| compound | space group | theory | remark | result |
|---|---|---|---|---|
| arsenic selenide | P$\bar{3}$m1, No. 164 | rVV10 | - | conventional cell volume (Z = 1) 123.1 Å³ |
| ZrSb$_2$O$_6$F$_2$ | P$\bar{3}$m1, No. 164 | rev-vdW-DF2 | - | cell volume 165.5 Å³; number of formula units Z 1 |
| tungsten cadmium lead selenide W$_6$CdPbSe$_6$ | P$\bar{6}$, No. 174 | GGA-PBE | - | conventional cell volume 318.6 Å³; number of atoms in the cell 14 |
| Pb$_2$NbO$_2$(SeO$_3$)$_2$Cl | P2$_1$, No. 4 | optB86b-vdW | - | unit-cell volume 461.2 Å³; number of atoms in the cell 28; volume per atom 16.47 Å³ |
| Pd-Ag-Zn-In compound PdAgZnIn | F$\bar{4}$3m, No. 216 | optB88-vdW | - | unit-cell volume (Z = 4) 279.8 Å³ |
| Mg-Hf-Pd-Au compound MgHfPdAu | F$\bar{4}$3m, No. 216 | r²SCAN | - | cell volume 282.9 Å³; number of atoms in the cell 16 |
| HfAu2 | I4/mmm | LDA | - | unit-cell volume (6 atoms) 105.1 Å³; volume per atom 17.51 Å³ |
| Cd$_4$HfGeO$_8$ | C2/m, No. 12 | SevenNet-l3i5 (machine-learned potential) | - | conventional cell volume 391.6 Å³; number of formula units Z 2; volume per atom 13.98 Å³ |
| vanadium zirconium carbide V$_4$ZrC$_4$ | I4/m, No. 87 | r²SCAN | - | unit cell volume 193.4 Å³; number of formula units Z 2 |
| HfSeTe | P3m1, No. 156 | PBE+D3(BJ) | - | unit cell volume 79.25 Å³; number of formula units Z 1 |
| GaSCl | Amm2, No. 38 | LDA | doubtful: it relaxed to a cell whose proportions differ from the given one's by over 8% | unit cell volume (6 atoms) 139.1 Å³; volume per atom 23.18 Å³ |
| Ni-Au-Sn compound NiAuSn$_4$ | P4/mmm, No. 123 | MACE-MPA-0 (machine-learned potential) | - | unit cell volume 142.3 Å³; number of atoms in the cell 6 |
| NbCrN2 | P3m1 | PET-OMat-S (machine-learned potential) | - | volume of the conventional unit cell 48.13 Å³; number of atoms in the cell 4 |
| potassium lithium arsenide KLi$_2$As | R3m, No. 160 | HSE06 | - | unit cell volume (hexagonal axes) 304.6 Å³; number of formula units Z 3 |
| samarium aluminate perovskite | - | revPBE | - | unit cell volume 219.2 Å³; number of atoms in the cell 20 |
| ZnTiCS | R3m, No. 160 | SevenNet-l3i5 (machine-learned potential) | - | cell volume V (hexagonal axes, Z = 3) 210.3 Å³ |
| InSeS | P2$_1$/c, No. 14 | HSE06 | - | cell volume (12 atoms) 318.6 Å³ |
| SnAs$_2$O$_7$ | P6$_3$/m, No. 176 | SevenNet-0+D3(BJ) (machine-learned potential) | - | unit-cell volume 309.9 Å³; number of atoms in the cell 20 |
| Ta-Ir-Zn compound TaIr$_2$Zn | Fm$\bar{3}$m, No. 225 | GGA-PBE | - | unit cell volume 245.3 Å³; number of atoms in the cell 16 |
| hafnium titanium nitride Hf$_2$TiN$_3$ | I4/mmm, No. 139 | GGA-PBE | - | unit-cell volume 133.4 Å³; number of atoms in the cell 12 |
| KRb3I4Br2Cl2 | #1 | r²SCAN | - | conventional cell volume 514.7 Å³; number of formula units Z 1 |
| LiBaNbSe4 | I-4 | GGA-PBE | - | cell volume V (Z = 2) 435.3 Å³ |
| LaCo4AlO3N | P4mm | r²SCAN | - | unit-cell volume 113.6 Å³; number of formula units Z 1 |
| tetragonal tin monoxide | - | rev-vdW-DF2 | - | volume of the unit cell 71.65 Å³; number of atoms in the cell 4 |
| Hg$_5$PbS$_3$Se$_3$ | P3m1, No. 156 | PET-OMat-S (machine-learned potential) | - | unit cell volume (Z = 1) 362.9 Å³ |
| magnesium zinc telluride MgZn$_2$Te$_3$ | Imm2, No. 44 | r²SCAN | - | volume of the unit cell (12 atoms) 363.2 Å³ |
| barium europium gold arsenide BaEu$_2$Au$_2$As$_2$ | Immm, No. 71 | GGA-PBE | - | volume of the unit cell 382.6 Å³; number of formula units Z 2 |
| barium aluminum arsenide Ba$_3$AlAs$_3$ | Cmce, No. 64 | r²SCAN | - | unit cell volume 1844 Å³; number of formula units Z 8 |
| thallium lead bromide TlPbBr$_3$ | Cmcm, No. 63 | HSE06 | - | conventional cell volume 724.6 Å³; number of atoms in the cell 20 |
| ferrous chloride | C2/m, No. 12 | LDA | not the ground state | unit cell volume (Z = 2) 112.1 Å³; volume per atom 18.68 Å³ |
| Cu-Al compound Cu$_2$Al$_3$ | I4/mmm, No. 139 | GGA-PBEsol | - | unit cell volume 137.1 Å³; number of formula units Z 2 |
| Y3BiS6 | P21/m | r²SCAN | - | cell volume V (Z = 2) 449.0 Å³ |